Ti3TeCl7 [P3m1]; r²SCAN+U+rVV10; electrons per atom (filled shells, Cl 3p): 5.4; band centre from the valence band top (filled shells, Cl 3p): -3.78 eV
Sr2Pd4As3P [P-4m2]; r2SCAN meta-GGA; unscreened plasma energy of free electrons: 3.97 eV; least unscreened plasma energy over polarisations: 2.37 eV; lowest plasmon: 14.85 eV; plasmonic quality −ε1/ε2 at 633 nm: 0.92; sunlight absorbed by an opaque piece: 39 %; daylight through a 10 nm film: 51 %
F3 Kr1 [P2_1/c]; rVV10 (remark: doubtful); mean electron effective mass: 2.95 m_e
Br1 I2 V1 [Amm2]; r²SCAN+U+rVV10; mean field temperature: 61 K; Curie Weiss temperature: 10 K; magnon bandwidth: 25 meV; fastest magnon speed: 8.2 km/s
MgCuSn [F-43m]; BEEF-vdW; density of states within about 0.2 eV of the Fermi level: 0.343 states/eV per atom; mean Fermi velocity: 9.951 10⁵ m/s; Drude plasma energy (mean over directions): 6.995 eV; resistivity times mean free path, ρλ (mean over directions): 10.79 10⁻¹⁶ Ω m²
As4 Ca3 In2 [Pnnm]; r²SCAN+rVV10 shifted to the HSE06 gap; calculated onset above band gap: 0.18 eV; onset of direct absorption at 10 per μm: 2.41 eV; direct absorption at 589 nm: 5.1 per μm; efficiency of an ideal solar cell 0.5 μm thick by direct absorption: 25.0 %
AgCuCdSiSe4 [I-4], (103) surface, ending in Se over Si, from the bulk band edges; HSE06 hybrid DFT; surface ionization energy: 5.8 eV
dolomite calcium magnesium carbonate (0001), outermost layer half a plane of Ca, subsurface CO3, from the bulk band edges; HSE06 hybrid DFT; surface electron affinity: -0.1 eV
Ca4 Cl1 F1 N2 [R-3m]; r2SCAN meta-GGA; quadrupole coupling size (Cl): 6.46 MHz; highest NQR line (Cl): 3.23 MHz; field gradient Vzz (F): -1.56 ×10²¹ V/m²; field gradient's asymmetry (F): 0.00
Ba3 C5 F2 La2 O15 [C2/m], at 300 K; r2SCAN meta-GGA; lattice thermal conductivity: 1.0 W/(m K); isotopically pure lattice thermal conductivity: 1.0 W/(m K); lattice thermal conductivity in 100 nm grains: 0.92 W/(m K); lattice thermal diffusivity: 0.48 mm²/s; isochoric heat capacity: 2.08 MJ/(m³ K)
Cu1 Li1 Pa2 S5 [Cmc2_1]; r2SCAN meta-GGA; field gradient Vzz (Li): -0.032 ×10²¹ V/m²; field gradient's asymmetry (Li): 0.89; quadrupole coupling size (Li): 0.031 MHz; highest NQR line (Li): 0.017 MHz; field gradient Vzz (Cu): 2.68 ×10²¹ V/m²; field gradient's asymmetry (Cu): 0.61
SnPt2S2Se4 [C2/m]; r²SCAN+D3(BJ); mean distance from Se to its 3 nearest neighbours: 2.537 Å